Calculations on AgGeO5Sn (C2/c) with hybrid DFT (HSE06) yield a high-frequency dielectric constant of 4.59, an optical index n of 2.14, a n_max − n_min of 0.401, a normal-incidence reflectance below the band gap of 0.132 and an αe of 13.1 Å³ per formula unit.
With hybrid DFT (HSE06), we obtain for AgO7Se2Ta (Cmcm) a high-frequency dielectric constant of 4.04, an optical index n of 2.01, a n_max − n_min of 0.242, a normal-incidence reflectance below the band gap of 0.113 and an αe of 18.1 Å³ per formula unit.
Calculations on Ag2CaF8Sn (P2/m) with DFT (r2SCAN) (remark: has imaginary modes) yield a high-frequency dielectric constant of 2.52, an optical index n of 1.59, a n_max − n_min of 0.032, a normal-incidence reflectance below the band gap of 0.052, an αe of 13.9 Å³ per formula unit and a maximum polar-mode LO frequency ωLO of 591 cm^-1.
With hybrid DFT (HSE06), we obtain for MoS2Se4W2 (P3m1) a high-frequency dielectric constant of 10.9, an optical index n of 3.30, a n_max − n_min of 1.439, a normal-incidence reflectance below the band gap of 0.286 and an αe of 33.6 Å³ per formula unit.
Calculations on Zr3SnO8 (P-43m) with hybrid DFT (HSE06) yield a high-frequency dielectric constant of 4.68, an optical index n of 2.16, a n_max − n_min of 0.000, a normal-incidence reflectance below the band gap of 0.135 and an αe of 17.7 Å³ per formula unit.
With DFT (r2SCAN), we obtain for HgITe (C2/m) a high-frequency dielectric constant of 8.61.
With r²SCAN+U+rVV10 and HSE06, we obtain for RbMnBr3 (rubidium manganese tribromide) (P63cm) a high-frequency dielectric constant of 3.17, a lattice contribution to the static dielectric constant of 5.29, an optical index n of 1.78, a n_max − n_min of 0.057, a normal-incidence reflectance below the band gap of 0.079 and an αe of 15.4 Å³ per formula unit.
Calculations on S4ScTa (C2/m) with hybrid DFT (HSE06) yield a high-frequency dielectric constant of 8.99, an optical index n of 3.00, a n_max − n_min of 1.068, a normal-incidence reflectance below the band gap of 0.250 and an αe of 22.1 Å³ per formula unit.
Calculations on Nb2O11SrV2 (Cm) with hybrid DFT (HSE06) yield a high-frequency dielectric constant of 4.19, an optical index n of 2.05, a n_max − n_min of 0.142, a normal-incidence reflectance below the band gap of 0.118 and an αe of 29.2 Å³ per formula unit.
With r²SCAN and r²SCAN+rVV10, we obtain for Au2BaS4Si (I222) a high-frequency dielectric constant of 5.96, a lattice contribution to the static dielectric constant of 5.48, an optical index n of 2.44, a n_max − n_min of 0.198, a normal-incidence reflectance below the band gap of 0.175 and an αe of 28.5 Å³ per formula unit.
With hybrid DFT (HSE06), we obtain for Zn5Se4S (R3m) a high-frequency dielectric constant of 5.84, an optical index n of 2.42, a n_max − n_min of 0.003, a normal-incidence reflectance below the band gap of 0.172 and an αe of 32.6 Å³ per formula unit.
With r²SCAN and r²SCAN+rVV10, we obtain for Cl6HoNa3 (P21/c) a high-frequency dielectric constant of 2.70, an optical index n of 1.64, a n_max − n_min of 0.010, a normal-incidence reflectance below the band gap of 0.059, an αe of 20.8 Å³ per formula unit and a maximum polar-mode LO frequency ωLO of 301 cm^-1.
With DFT (r2SCAN), we obtain for Ba3O4Sr (Pm-3m) (remark: has imaginary modes) a high-frequency dielectric constant of 3.80, an optical index n of 1.95, a n_max − n_min of 0.000, a normal-incidence reflectance below the band gap of 0.104, an αe of 18.8 Å³ per formula unit and a maximum polar-mode LO frequency ωLO of 423 cm^-1.
With r²SCAN and r²SCAN+rVV10, we obtain for BiCuS2 (Pnma) a high-frequency dielectric constant of 12.9, a lattice contribution to the static dielectric constant of 11.1, an optical index n of 3.59, a n_max − n_min of 0.085, a normal-incidence reflectance below the band gap of 0.318 and an αe of 16.4 Å³ per formula unit.
Calculations on ordered Si0.5Ge0.5 (F-43m) with DFT (r2SCAN) (remark: a coarse k-mesh leaves it low) yield a high-frequency dielectric constant of 12.1.
With DFT (r2SCAN), we obtain for Ag2MgS4Ti (I-4) a high-frequency dielectric constant of 6.58, a lattice contribution to the static dielectric constant of 3.10, an optical index n of 2.57, a n_max − n_min of 0.096, a normal-incidence reflectance below the band gap of 0.193 and an αe of 28.2 Å³ per formula unit.
With hybrid DFT (HSE06), we obtain for M-type gadolinium orthotantalate (C2/c) a high-frequency dielectric constant of 4.15, an optical index n of 2.04, a n_max − n_min of 0.103, a normal-incidence reflectance below the band gap of 0.116 and an αe of 9.27 Å³ per formula unit.
With hybrid DFT (HSE06), we obtain for ZrTiF6 (R-3m) a high-frequency dielectric constant of 2.43, an optical index n of 1.56, a n_max − n_min of 0.015, a normal-incidence reflectance below the band gap of 0.048 and an αe of 10.9 Å³ per formula unit.
Calculations on HgSi2O5 (Pbcn) with r²SCAN0 yield a high-frequency dielectric constant of 2.56, a frequency of the lowest Γ-point optical mode of -24 cm^-1 and a top of the phonon spectrum at Γ with the LO–TO correction applied of 1315 cm^-1.
Measurements on AlLiO10Si4 (P2/c) find a refractive index of 1.51 (petalite, at 589 nm, mean index). Measurements on AlLiO10Si4 (petalite) find a size of the birefringence of 0.012 (at 589 nm). Calculations on AlLiO10Si4 (P2/c) with hybrid DFT (HSE06) yield a high-frequency dielectric constant of 2.23, an optical index n of 1.49, a n_max − n_min of 0.012, a normal-incidence reflectance below the band gap of 0.039 and an αe of 14.8 Å³ per formula unit.
With hybrid DFT (HSE06), we obtain for Bi2OS2 (P4/nmm) a high-frequency dielectric constant of 12.6, an optical index n of 3.56, a n_max − n_min of 1.025, a normal-incidence reflectance below the band gap of 0.315 and an αe of 20.6 Å³ per formula unit.
In the lab, Y2GeO5 (phase not stated) shows a refractive index of 1.848. With hybrid DFT (HSE06), we obtain for Y2GeO5 (yttrium oxyorthogermanate) (P21/c) a high-frequency dielectric constant of 3.43, an optical index n of 1.85, a n_max − n_min of 0.050, a normal-incidence reflectance below the band gap of 0.089 and an αe of 11.5 Å³ per formula unit.
Measurements on TlCl (Pm-3m) find an electronic permittivity of 5 (low temperature). Calculations on CsCl-type thallium monochloride with DFT (PBEsol) yield a high-frequency dielectric constant of 5.84.
Calculations on In3S5Tl (C2/m) with hybrid DFT (HSE06) yield a high-frequency dielectric constant of 6.70, an optical index n of 2.59, a n_max − n_min of 0.101, a normal-incidence reflectance below the band gap of 0.196 and an αe of 34.2 Å³ per formula unit.